DFT results

With r2SCAN, we obtain for Sr$_8$ZnAg (Cmmm, #65) a volume of the conventional unit cell of 895.3 Å³, a number of formula units Z of 2 and a volume per atom of 44.76 Å³. With PBEsol, we obtain for Sr$_2$Sn$_2$Bi (Cmmm, #65) a volume of the conventional unit cell (Z = 2) of 325.1 Å³. Calculations on Cu6InSn (P4/mmm) with r2SCAN yield a volume of the conventional unit cell (Z = 1) of 111.4 Å³. Calculations on SrBeF$_4$ (I4$_1$/a, #88) with r2SCAN yield a volume of the conventional unit cell (Z = 4) of 294.2 Å³. Calculations on Y$_2$Zn$_6$Ga (P-3m1, #164) with r2SCAN yield a volume of the conventional unit cell (9 atoms) of 159.4 Å³. Calculations on Cd2SeS (I-42d) with r2SCAN+rVV10 yield a volume of the conventional unit cell of 426.4 Å³ and a number of atoms in the cell of 16. With r2SCAN+U+rVV10, we obtain for tetragonal spinel CoV$_2$O$_4$ a volume of the conventional unit cell of 296.8 Å³ and a number of formula units Z of 4. Calculations on Y$_3$C$_2$ (P-3m1, #164) with r2SCAN yield a volume of the conventional unit cell of 106.4 Å³ and a number of atoms in the cell of 5. Calculations on Ge2Si (Cmcm) with PET-OMAD-S (machine-learned potential) yield a volume of the conventional unit cell (24 atoms) of 520.9 Å³. With SevenNet-l3i5 (machine-learned potential), we obtain for SmSb2O4Cl (P4/mmm) a volume of the conventional unit cell (8 atoms) of 131.3 Å³ and a volume per atom of 16.41 Å³. Calculations on NaIO$_3$·H$_2$O (P1, #1) with r2SCAN+rVV10 yield a volume of the conventional unit cell (8 atoms) of 95.76 Å³. With r2SCANh, we obtain for m-GaTe a volume of the conventional unit cell of 769.4 Å³ and a number of formula units Z of 12.